Computed values

r2SCAN predicts that cobalt nickel silicide (CoNiSi4) (P4/mmm, #123) has a bare plasma frequency ωpl of 5.83 eV, a Fermi-surface rms average of vF of 9.81 ×10⁵ m/s, a resistivity–mean free path product (ρλ) of 14.6 ×10⁻¹⁶ Ω m², a minimum plasma frequency of 5.57 eV, a highest plasma frequency ωp in any direction of 5.96 eV and a resistivity–mean free path product along the best axis of 14.0 ×10⁻¹⁶ Ω m².
r²SCAN+rVV10 with HSE06 band edges predicts that Ca(OH)2 on Mo0.5W0.5S2 has a conduction band offset (top layer relative to the bottom layer) of 3.01 eV.
r²SCAN+rVV10 gives CsPbYCl6 (P312) an electron DOS effective mass of 3.5 m₀, a conduction-band effective DOS at room temperature of 1.6e+20 cm^-3, a spacing of the two lowest CBs of 0.05 eV, an effective mass (holes) of 9.0 m₀, a valence-band density-of-states effective mass of 8.7 m₀ and a valence-band effective DOS at room temperature of 6.4e+20 cm^-3.
r²SCAN+rVV10 predicts that SiSe (Cmcm, #63) has a crystal density of 3.62 g cm⁻³, a decomposition energy ΔEd (compound minus competing phases) of 49 meV atom⁻¹, an E_coh of 4.09 eV atom⁻¹ and a density of states at the Fermi level of 0.01 per eV per atom.
HSE06 gives Sr2PN3 (Cmce, #64) a calculated direct gap Eg^dir of 3.53 eV and a calculated E_gap with SO coupling of 3.39 eV.
r²SCAN+rVV10 and r²SCAN gives C2H3AgN4 (C2/c) a frequency ω of the strongest infrared-active mode of 1388 1/cm, an absolute infrared intensity of the most intense band of 71.2 km/mol, a total infrared absorption intensity of 508 km/mol and a wavenumber of the highest-lying longitudinal polar phonon of 3126 1/cm.
r2SCAN gives Ni7B3 (P63mc) (wavelength: 633, thickness: 10) a b* (yellowness/blueness) of 7, a chroma C* of 7, a planar-surface αs of 39 %, a daylight transmittance at a film thickness of 10 nm of 29 %, a width of the hyperbolic energy window of 0.00 eV and a polarization contrast in reflectance at 633 nm of 3 points.
r²SCAN+rVV10 predicts that Ga4AlN5 (P-4m2) has a shear modulus of 116 GPa and a Young's modulus (Y) of 291 GPa.
r2SCAN gives CuIn5S8 (F-43m) a magnetic moment per atom of 0.00 μB per atom.
HSE06 predicts that K2Mg2O3 (P21/c) has a calculated band-gap energy of 4.63 eV.
r2SCAN gives Cd(IO3)F (P2_12_12_1, #19) an I–O nearest-neighbor distance of 1.82 angstrom and a Cd–F nearest-neighbor distance of 2.27 angstrom.
optPBE-vdW predicts that barium silver gallium germanide (BaAgGaGe2) (I-4m2, #119) has a heat of formation of -0.38 eV atom⁻¹.
rVV10 gives VHf2SeS5 (Cm) (at 3 GPa) a D(E) averaged from about 0.2 eV below to about 0.2 eV above EF of 0.472 states/eV per atom, a near-EF spin polarization of 92.59 % and a maximum local spin moment of 1.103 Bohr magnetons.
r2SCAN predicts that Zr5TiIn6 (Immm) has an orbital-resolved DOS at EF for Zr 4d (eV⁻¹ per Zr atom) of 0.88, an orbital-resolved DOS at EF for Ti 3d (eV⁻¹ per Ti atom) of 0.98, an orbital-resolved DOS at EF for In 5s (eV⁻¹ per In atom) of 0.024 and an orbital-resolved DOS at EF for In 5p (eV⁻¹ per In atom) of 0.17.
HSE06 gives GeSi2O6 (P42/mnm) a calculated band-gap energy of 5.95 eV.
r2SCAN predicts that the Mg-Ag-Zn compound Mg2Ag5Zn (Pbam, #55) has an ε″ (interband, 0.5 eV) of 50, an ε″ (interband, 0.75 eV) of 21, an ε″ (interband, 1 eV) of 8.6, an ε″ (interband, 1.25 eV) of 4.6, an ε″ (interband, 1.5 eV) of 3.1 and an ε″ (interband, 2 eV) of 7.4.
r²SCAN+rVV10 shifted to the HSE06 gap predicts that C12H10Cl2N4Zn (C2/c, #15) has a long-wavelength refractive index of 1.78, an ε∞ of 3.17, a n(589 nm) of 1.83, an optical anisotropy Δn in the long-wavelength limit of 0.160, a 589 nm birefringence of 0.184 and an Abbe number of 22.
r2SCAN gives magnesium cadmium zinc sulfide (MgCdZn2S4) (I-42m, #121) a heat of formation of -1.09 eV atom⁻¹.
r2SCAN gives YCuSn2 (P4/nmm) (remark: metallic, and in good metals electrons carry most of the heat) a bulk-to-shear modulus ratio of 1.87, a vl of 4.09 km s⁻¹, a S-wave velocity VS of 2.28 km s⁻¹, a Debye sound velocity vD of 2.54 km s⁻¹, a θD of 268 K and an amorphous limit of the lattice thermal conductivity of 0.61 W/m·K.
r2SCAN predicts that calcium magnesium copper arsenide (Ca3Mg2Cu2As4) (P-3m1, #164) has a mean vibrational wavenumber of the Ca sublattice of 164 1/cm, a mean vibrational wavenumber of the Mg sublattice of 258 1/cm, a mean vibrational wavenumber of the Cu sublattice of 131 1/cm and a mean vibrational wavenumber of the As sublattice of 151 1/cm.
r²SCAN with HSE06 band edges predicts that a B_{Al} center in Cu2AlBS4 (I-4, #82) (optimal growth conditions for forming the defect) has a defect formation energy E^f for a mid-gap Fermi level of 0.40 eV.
r²SCAN shifted to the HSE06 gap gives SrSnB2S6 (R-3, #148) a calculated excess of the optical onset over the energy gap of 0.15 eV, an optical absorption edge at 10 μm⁻¹ (direct transitions only) of 2.67 eV, an α_dir(589 nm) of 0.00 per μm and an ideal solar cell efficiency η (thickness L = 0.5 μm, direct absorption) of 17.3 %.
PBEsol gives yttrium palladium telluride (Y2PdTe) (R3m, #160) a D(E) averaged from about 0.2 eV below to about 0.2 eV above EF of 0.428 states/eV per atom, an average electron speed at the Fermi level of 3.119 10⁵ m/s, a VRH shear modulus G of 30.67 GPa, a VRH Young's modulus of 80.08 GPa, an elastic stiffness coefficient c11 of 95.30 GPa and an elastic stiffness coefficient c12 of 44.87 GPa.
r2SCAN predicts that lithium protactinium zirconium sulfide (LiPaZrS4) (Imma, #74) has an orbital-resolved DOS at EF for Pa 6d (eV⁻¹ per Pa atom) of 0.34, an orbital-resolved DOS at EF for Pa 5f (eV⁻¹ per Pa atom) of 1.38, an orbital-resolved DOS at EF for Zr 4d (eV⁻¹ per Zr atom) of 1.10 and an orbital-resolved DOS at EF for S 3p (eV⁻¹ per S atom) of 0.060.